{"formula": "SrBi2HfS6", "sg": "R3, no. 146", "xc": "r2SCAN meta-GGA", "unit cell volume (hexagonal axes) [Å³]": 793.0, "number of atoms in the cell": 30}
{"formula": "Na2HgTe", "sg": "Fm-3m, no. 225", "xc": "r2SCAN+rVV10", "unit cell volume (16 atoms) [Å³]": 427.7}
{"formula": "ScV2Sb", "sg": "Fm-3m, no. 225", "xc": "r2SCAN meta-GGA", "unit cell volume [Å³]": 286.7, "number of formula units Z": 4}
{"formula": "Zr5Ru3", "sg": "P4/mmm, no. 123", "xc": "MACE-MPA-0 (machine-learned potential)", "unit cell volume (8 atoms) [Å³]": 150.4}
{"formula": "K4SiGeP4", "sg": "I222, no. 23", "xc": "DFT (PBEsol)", "unit cell volume [Å³]": 543.7, "number of atoms in the cell": 20}
{"formula": "TbNi2B6", "sg": "Immm, no. 71", "xc": "r2SCAN meta-GGA", "unit cell volume (18 atoms) [Å³]": 161.8}
{"formula": "Rh2Co", "sg": "P-3m1, no. 164", "xc": "r2SCAN meta-GGA", "unit cell volume [Å³]": 77.74, "number of formula units Z": 2}
{"formula": "NaBa4Ta3O12", "sg": "Im-3m", "xc": "r2SCAN+rVV10", "unit cell volume [Å³]": 562.1, "number of atoms in the cell": 40}
{"formula": "Hf3TiC2N2", "sg": "P4/mmm, no. 123", "xc": "DFT-LDA", "unit cell volume [Å³]": 88.63, "number of atoms in the cell": 8, "volume per atom [Å³]": 11.08}
{"formula": "Ta3O2", "sg": "Aem2, no. 39", "xc": "HSE06 hybrid DFT", "unit cell volume (Z = 8) [Å³]": 567.6}
{"formula": "Ce2Co3IrB4C2", "sg": "C222, no. 21", "xc": "DFT (PBEsol)", "unit cell volume [Å³]": 267.2, "number of formula units Z": 2}
{"formula": "HfS2", "sg": "R-3m", "xc": "r2SCAN+rVV10", "unit cell volume (hexagonal axes) [Å³]": 407.3, "number of atoms in the cell": 18}
{"formula": "CoAg", "sg": "R-3m, no. 166", "xc": "PET-OMat-S (machine-learned potential)", "unit cell volume (hexagonal axes, 6 atoms) [Å³]": 87.01, "volume per atom [Å³]": 14.50}
{"formula": "Pb2CGe", "sg": "P3m1, no. 156", "xc": "vdW-DF", "unit cell volume (12 atoms) [Å³]": 327.4}
{"formula": "ZnCdSi2As4", "sg": "I-4", "xc": "DFT (PBEsol)", "unit cell volume [Å³]": 360.9, "number of formula units Z": 2, "volume per atom [Å³]": 22.56}
{"formula": "Ag2Mg2CO", "sg": "R3m, no. 160", "xc": "MACE-MPA-0 (machine-learned potential)", "unit cell volume (hexagonal axes, Z = 3) [Å³]": 257.1}
{"formula": "Sc2AuGa2", "sg": "P4/mbm", "xc": "r2SCAN meta-GGA", "unit cell volume [Å³]": 185.0, "number of formula units Z": 2}
{"formula": "MgAl2O4", "sg": "Pnma, no. 62", "xc": "r2SCAN meta-GGA", "unit cell volume [Å³]": 268.8, "number of atoms in the cell": 28}
{"formula": "NdPt3Si", "sg": "P4mm, no. 99", "xc": "r2SCAN meta-GGA", "unit cell volume [Å³]": 91.30, "number of atoms in the cell": 5}
{"formula": "Co", "sg": "Fm-3m, no. 225", "xc": "DFT (PBE)", "unit cell volume [Å³]": 43.93, "number of atoms in the cell": 4}
{"formula": "TaReTe", "sg": "F-43m", "xc": "r2SCAN meta-GGA", "unit cell volume [Å³]": 242.0, "number of formula units Z": 4}
{"formula": "hexagonal ReB2", "sg": "P63/mmc", "xc": "DFT (PBE)", "unit cell volume (6 atoms) [Å³]": 54.96}
{"formula": "BiPtTe", "sg": "P3m1, no. 156", "xc": "r2SCAN meta-GGA", "unit cell volume [Å³]": 79.74, "number of formula units Z": 1}
{"formula": "demicheleite-(Cl) (BiSCl)", "xc": "r2SCAN+D4", "unit cell volume (Z = 4) [Å³]": 311.4}